Computed values

Ca4Te2SeS (space group P2/m), at 300 K / r²SCAN+rVV10 / frequency below which phonons contribute 50% of κ_L in 100 nm grains: 65 cm⁻¹ / frequency below which phonons contribute 90% of κ_L in 100 nm grains: 148 cm⁻¹
Ca2TeF2 (space group I4/mmm), at 300 K / DFT (r2SCAN) / frequency below which phonons contribute 50% of κ_L in 100 nm grains: 91 cm⁻¹ / frequency below which phonons contribute 90% of κ_L in 100 nm grains: 278 cm⁻¹